First-principles data

Calculations on ScMoC2 in P63/mmc with r2SCAN yield a Mo quadrupolar coupling magnitude of 2.26 MHz, a Mo NQR frequency ν_NQR (highest line) of 0.679 MHz, an EFG Vzz (C) of 0.79 ×10²¹ V/m² and an asymmetry parameter of the electric field gradient at C of 0.00. With r²SCAN+rVV10, we obtain for C3H5CuIN3S in P21/c a S quadrupolar coupling magnitude of 36.1 MHz, a S NQR frequency ν_NQR (highest line) of 18.4 MHz, an EFG Vzz (I) of 27.5 ×10²¹ V/m², an asymmetry parameter of the electric field gradient at I of 0.68, an I quadrupolar coupling magnitude of 458 MHz and an I NQR frequency ν_NQR (highest line) of 128 MHz. With r²SCAN+U, we obtain for Ni1 O8 Pd1 V2 in P-3m1 a V quadrupolar coupling magnitude of 2.86 MHz and a V NQR frequency ν_NQR (highest line) of 0.614 MHz. With r²SCAN+rVV10, we obtain for Au4 Cs1 P2 Rb1 in I-4m2 a Rb quadrupolar coupling magnitude of 12.6 MHz and a Rb NQR frequency ν_NQR (highest line) of 6.31 MHz. Calculations on Au1 Mn1 P1 Sr1 in P4/nmm with r2SCAN yield a Mn quadrupolar coupling magnitude of 15.7 MHz, a Mn NQR frequency ν_NQR (highest line) of 4.70 MHz, an EFG Vzz (P) of -0.60 ×10²¹ V/m² and an asymmetry parameter of the electric field gradient at P of 0.00. Calculations on Ca1 Pd3 Zr2 in P4/mmm with r2SCAN yield a Zr quadrupolar coupling magnitude of 10.5 MHz and a Zr NQR frequency ν_NQR (highest line) of 3.14 MHz. Calculations on Gd6 O12 Tc1 in R-3 with r2SCAN yield a Tc quadrupolar coupling magnitude of 37.6 MHz and a Tc NQR frequency ν_NQR (highest line) of 6.26 MHz. With r2SCAN, we obtain for Nb4NiGa in P4/mcc a Ni quadrupolar coupling magnitude of 23.5 MHz, a Ni NQR frequency ν_NQR (highest line) of 11.8 MHz, an EFG Vzz (Ga) of 4.92 ×10²¹ V/m², an asymmetry parameter of the electric field gradient at Ga of 0.00, a Ga quadrupolar coupling magnitude of 20.3 MHz and a Ga NQR frequency ν_NQR (highest line) of 10.2 MHz.